DFT results

| Crystal | Symmetry | Functional | Size of the longitudinal piezoelectric coefficient d along c [pC/N] |
|---|---|---|---|
| sodalite-type Na4Ga3Ge3O12Cl | - | r2SCAN, for one domain at 0 K | 0.0 |
| RbVB2O6 | Pmn21, #31 | r2SCAN, for one domain at 0 K | 1.8 |
| Li8GeO6 | P63cm | r2SCAN, for one domain at 0 K | 1.0 |
| caesium bromate | R3m, #160 | r2SCAN, for one domain at 0 K | 10.3 |
| wurtzite gallium(III) nitride | - | r2SCAN, for one domain at 0 K | 2.5 |
| NaCl | F-43m | r2SCAN+rVV10, for one domain at 0 K | 0.0 |
| NaBF4 | I-42m | r2SCAN, for one domain at 0 K | 0.0 |
| sodium zinc vanadium oxide (NaZnVO4) | I-4, #82 | r2SCAN, for one domain at 0 K | 0.0 |